DFT results

According to DFT (r2SCAN), CoNi₂ZnN (P4/mmm) has an abs(C_Q) for Ni of 17.4 MHz, a highest zero-field quadrupole resonance frequency of the Ni nuclei of 9.72 MHz, a V_zz(Zn) of 0.60 ×10²¹ V/m², a Zn-site field-gradient asymmetry parameter of 0.00, an abs(C_Q) for Zn of 1.78 MHz and a highest zero-field quadrupole resonance frequency of the Zn nuclei of 0.535 MHz.

According to PET-OMat-S (machine-learned potential), MgCd₃STe₃ (R3m) has a V/N of 33.2 Å³/atom.

According to DFT (r2SCAN), La₃MgCo (Pm-3m) has an imaginary dielectric function ε_2 (interband only) at 3 eV of 12 and an imaginary dielectric function ε_2 (interband only) at 5 eV of 4.2.

At the DFT (r2SCAN) level, LaYPd₂ (Amm2) shows a reflectivity at 450 nm of 43 %, a reflectivity at 550 nm of 49 %, a reflectivity at 633 nm of 51 % and a reflectivity at 650 nm of 50 %.

According to DFT (r2SCAN), ScNiCuSn (F-43m) has a bulk modulus B_0 of 127 GPa.

At the DFT (r2SCAN) level, Co₂CuAl₃ (C2/m) shows a calculated electronic band gap of 0.00 eV.

According to hybrid DFT (HSE06), K₂Au₂ThTe₄ (C2/m) has a calculated electronic band gap of 0.88 eV.

At the hybrid DFT (HSE06) level, Bi₂AlSe₄Br (C2/m) shows a calculated electronic band gap of 1.88 eV.

According to r²SCAN + spin-orbit coupling, electrons in SnGeTe2 (Pm) (remark: The undoped crystal's own electrons and holes change the coefficient by 10 μV/K or more up to 10¹⁸ per cm³ at 300 K, up to 10¹⁹ at 600 K and up to 10²⁰ at 900 K, and the second set's often at heavier doping and lower temperature too. Those values, of which some even have their sign reversed, hang on the gap, and on giving electrons and holes the same relaxation time. r2SCAN usually makes a gap too narrow. HSE06 gives these bands a gap of 0.16 eV) has a (S²σ/τ)_max at T = 300 K of 18 ×10¹⁰ W/(m K² s), a (S²σ/τ)_max at T = 600 K of 71 ×10¹⁰ W/(m K² s) and a (S²σ/τ)_max at T = 900 K of 150 ×10¹⁰ W/(m K² s).

At the r²SCAN shifted to the HSE06 gap level, K₂NaBiF₆ (P2₁/c) shows a direct absorption onset at α = 1 μm⁻¹ of 6.48 eV, a calculated onset energy in excess of the band gap E_g of 0.04 eV, a direct absorption onset at α = 10 μm⁻¹ of 6.54 eV, a direct-transition absorption coefficient α(589 nm) of 0.00 per μm and an ideal solar conversion efficiency of a 0.5 micron thick PV cell without phonon-assisted absorption of 0.0 %.

At the DFT (r2SCAN) level, V3Mn2Co (P4/mmm) shows a V/N of 12.6 Å³/atom.

According to PET-OMat-S (machine-learned potential), In₂AlBP₄ (Amm2) has a heat of formation of -0.14 eV/atom.

According to r²SCAN with hybrid band edges, an amorphous Al₀.₇Zn₀.₃O₁.₃₅/4H-SiC stack (remark: a learned potential made the glass; this method failed a lab check: barrier for electrons) has a conduction band lineup (Al₀.₇Zn₀.₃O₁.₃₅ measured from 4H-SiC) of 0.044 eV.

According to r²SCAN+rVV10, Lu6CoBr10 (P-1) has an E_hull of 7 meV atom⁻¹, a cohesive energy per atom of 4.45 eV/atom and a ρ of 6.54 g cm⁻³.

At the DFT (r2SCAN) level, YZrFe₂Ge₂C (Cm) shows a net magnetization of 0.00 Bohr magnetons per atom.

At the r²SCAN with HSE06 band edges level, C on N's site in wurtzite-derived Mg2SbN3 (Cmc21) (site 4a at 0 0.35 0.88) (remark: further charges may be stable) shows a N_unpaired (q = 0) of 1 and a N_unpaired (q = -1) of 0.00.